Calculated properties

When VCuGa2 intermetallic (P4/mmm) is calculated with PBEsol, the intrinsic resistivity at 300 K is 8.8 uOhm cm.
When sodium gallium molybdenum oxide (NaGaMo2O8) (C2/c) is calculated with r2SCAN, the effective mass of electrons along the crystallographic a axis is 1.2 mₑ, the me* along b is 4.8 mₑ and the c-axis electron effective mass is 7.9 mₑ.
When Rb2Sb2TeSe3 (P1) is calculated with LDA (remark: doubtful), the hole effective mass mh* harmonically averaged over directions is 2.059 mₑ.
When iridium aluminum silicide (IrAlSi) (Pmn21) is calculated with r2SCAN, the absorptive part of the interband relative permittivity at 0.5 eV is 26, the absorptive part of the interband relative permittivity at 0.75 eV is 11, the absorptive part of the interband relative permittivity at 1 eV is 9.8, the absorptive part of the interband relative permittivity at 1.25 eV is 14, the absorptive part of the interband relative permittivity at 1.5 eV is 8.3 and the absorptive part of the interband relative permittivity at 2 eV is 9.1.
When Sr3BCNCl2 (Pnma) (300 K) is calculated with r2SCAN, the median speed of heat-carrying phonons along the lowest-κ direction is 1.5 km/s and the median heat-carrier lifetime in the least thermally conductive direction is 3.8 ps.
We ran r2SCAN+rVV10 on TaO2(NO3) (Cmcm) and found that its ρ_calc is 4.97 g/cm3, its energy above the convex hull of competing phases is 101 meV atom⁻¹ and its E_coh per atom is 5.48 eV atom⁻¹.
We ran r2SCAN + SOC on Cs3Sr2Cl7 (I4/mmm) and found that its SOC-induced valence-band spin splitting is 0.00 meV, its k-linear spin-splitting coefficient of the valence band is 0.00 eV Å, its SOC-induced conduction-band spin splitting is 0.00 meV and its linear spin-splitting coefficient of the conduction band is 0.00 eV Å.
We ran r2SCAN on barium tantalum oxide (Ba4Ta2O9) (P-3c1) and found that its second-order elastic constant C11 is 166 GPa, its second-order elastic constant C12 is 109 GPa, its second-order elastic constant C13 is 36.6 GPa, its second-order elastic constant C33 is 107 GPa, its second-order elastic constant C44 is 19.6 GPa and its second-order elastic constant C14 is 8.8 GPa.
When YW2Si2C (P4/mmm) is calculated with r2SCAN, the W–C nearest-neighbor distance is 2.10 angstrom, the shortest Si–Si distance is 2.33 angstrom and the Y–C nearest-neighbor distance is 2.66 angstrom.
When Ti4N3O (Cmmm) is calculated with HSE03+SOC, the calculated band gap Eg is 0.00 eV.
When Ta4SiP (P4/mcc) is calculated with r2SCAN, the absorptive part of the interband relative permittivity at 3 eV is 19 and the absorptive part of the interband relative permittivity at 5 eV is 12.
When Nb4Ru4CN3 (Pmm2) is calculated with HSEsol, the electronic density of states near the Fermi level (within about 0.4 eV) is 0.356 states/eV per atom.
We ran HSE06 on potassium silver oxide (KAgO2) (Cmcm) and found that its calculated band gap Eg is 2.56 eV.
When Ti2AuGa3 intermetallic (Imm2) is calculated with r2SCAN, the absorptive part of the interband relative permittivity at 3 eV is 16 and the absorptive part of the interband relative permittivity at 5 eV is 15.
When C5H10Br2O2 (P21/c) is calculated with r2SCAN+rVV10, the ΔE(VB1–VB2) is 0.00 eV.
When strontium aluminum tin silicide (Sr9Al8SnSi18) (C2/m) (closely spaced dopants) is calculated with PBEsol, the electronic density of states near the Fermi level (within about 0.4 eV) is 0.242 states/eV per atom and the energy of the pair relative to the two isolated defects is 0.049 eV.
When scandium indium phosphide (Sc3InP) (Pm-3m) is calculated with r2SCAN, the number of 3p electrons per phosphorus atom in filled states is 4.0 and the occupied P 3p band center relative to the Fermi level is -3.90 eV.
When lanthanum rhodium selenide (LaRh4Se8) (R-3m) is calculated with r2SCAN, the worst-axis resistivity scaling figure of merit ρ0 × λ is 67.3 ×10⁻¹⁶ Ω m².
When the point defect Cu_Cd in wurtzite-stannite Cu2CdSiSe4 (optimal growth conditions for forming the defect) is calculated with r2SCAN with HSE06 band edges, the E_f(q = 0, EF = E_VBM) is 0.81 eV and the E_f(q = -1, EF = E_VBM) is 0.88 eV.
When NbV intermetallic (Pm-3m) is calculated with r2SCAN, the surface energy for the energetically favored orientation and termination is 2.19 J/m2 and the WF of the most easily formed facet in its most stable termination is 4.72 eV.
We ran r2SCAN on D022-scandium trialuminide and found that its shortest Al–Al distance is 2.83 angstrom and its Sc–Al nearest-neighbor distance is 2.83 angstrom.
When Mg2Pd4Al3 (C2/m) is calculated with r2SCAN, the energy width ΔE of the hyperbolic window is 0.00 eV and the mean imaginary dielectric constant ε₂ due to interband transitions at wavelengths of 800 to 2500 nm is 30.
When francium manganese oxide (Fr3MnO4) (Imm2) is calculated with r2SCAN+U+rVV10, the mean local plus induced spin moment per Mn atom is 2 Bohr magnetons.
When electron carriers in platinum scandium oxide (Pt2Sc2O7) (Fd-3m) is calculated with HSE06 + SOC, the (S²σ/τ)_max at room temperature is 8.2 ×10¹⁰ W/(m K² s), the (S²σ/τ)_max at T = 600 K is 21 ×10¹⁰ W/(m K² s) and the (S²σ/τ)_max at T = 900 K is 32 ×10¹⁰ W/(m K² s).
We ran r2SCAN on O-terminated diamond(110) covered by Zr2Si and found that its interfacial energy per unit area (γ_int) is -3.05 J/m2.
When Gd3In intermetallic (Pm-3m) is calculated with r2SCAN, the EFG tensor eigenvalue Vzz for Gd is 5.71 ×10²¹ V/m², the asymmetry parameter η of the Gd EFG tensor is 0.00, the magnitude of the Gd quadrupole coupling constant is 175 MHz, the highest Gd NQR frequency is 87.7 MHz and the EFG tensor eigenvalue Vzz for In is 0.00 ×10²¹ V/m².
When electrons in KLiYF5 (P21/c) is calculated with r2SCAN + SOC, the Seebeck coefficient α for a doping density of 1e+18/cm³ at 600 K is -530 μV/K, the Seebeck coefficient α for a doping density of 1e+19/cm³ at 600 K is -333 μV/K and the Seebeck coefficient α for a doping density of 1e+20/cm³ at 600 K is -153 μV/K.
When the point defect B_i (q = 0) in YCu11Zn intermetallic (P-1) (pure-element reservoirs, 26-atom supercell) is calculated with LDA (remark: doubtful: it includes the strain energy of another functional's geometry), the E_f is 1.03 eV.
When iron silicide (Fe5Si) (P-3m1) is calculated with PBEsol, the intrinsic resistivity at 300 K is 21.0 uOhm cm.
When Ba2CaAl intermetallic (P4/mmm) is calculated with HISS+SOC, the electronic density of states near the Fermi level (within about 0.2 eV) is 0.605 states/eV per atom and the mean carrier speed at the Fermi energy is 3.945 10⁵ m/s.
When copper tantalum niobium selenide (Cu6TaNbSe8) (F-43m) is calculated with r2SCAN, the lattice vibrational free energy at 50 K is 28 meV atom⁻¹, the lattice vibrational free energy at 100 K is 23 meV atom⁻¹, the lattice vibrational free energy at 200 K is 2 meV atom⁻¹, the lattice vibrational free energy at 298 K is -30 meV atom⁻¹, the lattice vibrational free energy at 600 K is -173 meV atom⁻¹ and the lattice vibrational free energy at 1000 K is -422 meV atom⁻¹.
We ran r2SCAN on Ba4IrO6(O2) (P21/m) and found that its calculated band gap Eg is 0.96 eV.